Formula & Symmetry & Method & Result \\
\hline
Nb$_{5}$Ni & Cmmm, No. 65 & r2SCAN meta-GGA & unit cell volume (Z = 2) 201.0 Å³ \\
BiGeRbS$_{4}$ & P2$_{1}$/c, No. 14 & HSE06+D3 & unit cell volume (Z = 4) 721.8 Å³; volume per atom 25.78 Å³ \\
AgCIrY$_{2}$ & P4/mmm, No. 123 & rMS-RPBEl & unit cell volume 97.61 Å³; number of atoms in the cell 5 \\
PbPt$_{2}$Y & P6$_{3}$/mmc, No. 194 & PET-OMat-S (machine-learned potential) & unit cell volume 172.2 Å³; number of atoms in the cell 8; volume per atom 21.53 Å³ \\
CrLiMnO$_{4}$ & P4$_{1}$22, No. 91 & r²SCANh & unit cell volume (Z = 4) 270.5 Å³ \\
V2Co2SiGe & P-4m2 & GGA-PBEsol & unit cell volume 78.89 Å³; number of formula units Z 1 \\
CCr$_{2}$MoN$_{3}$Ta & P3m1, No. 156 & SevenNet-l3i5 (machine-learned potential) & unit cell volume (Z = 1) 78.29 Å³ \\
O$_{4}$V & C2/c, No. 15 & rVV10 & unit cell volume (Z = 8) 468.7 Å³ \\
O$_{6}$RuTiY & P2/c, No. 13 & HSE06 hybrid DFT & unit cell volume (Z = 2) 217.4 Å³ \\
Cd$_{3}$Ga$_{3}$S$_{2}$Sb$_{3}$Se & Cm, No. 8 & r²SCAN+rVV10+SOC & unit cell volume (24 atoms) 654.8 Å³ \\
Mg7In & Fm-3m & r2SCAN meta-GGA & unit cell volume (Z = 4) 723.2 Å³; volume per atom 22.60 Å³ \\
NiPd & Pm$\bar{3}$m, No. 221 & MACE-MPA-0 (machine-learned potential) & unit cell volume 26.71 Å³; number of atoms in the cell 2; volume per atom 13.36 Å³ \\